Calculated properties

## Ti2Mo2CN (Imm2), -4.5% biaxial strain in the (100) plane
PBEsol results
density of states within about 0.2 eV of the Fermi level: 0.716 states/eV per atom
energy relative to the unstrained cell: 58.46 meV/atom
mean in-plane stress, positive in tension: -19.34 GPa

## ε-GaSe (0001)/cubic AlP (111)A interface
r2SCAN+rVV10 with HSE06 band edges results
valence offset (film less substrate): -0.70 eV
conduction offset (film less substrate): -1.19 eV

## GaS (R$\bar{3}$m)
BEEF-vdW results
lowest optical phonon at the zone centre (negative if imaginary): 56.60 cm⁻¹

## Hf$_4$BN$_3$ (Pm$\bar{3}$m)
PBEsol results
density of states within about 0.2 eV of the Fermi level: 0.280 states/eV per atom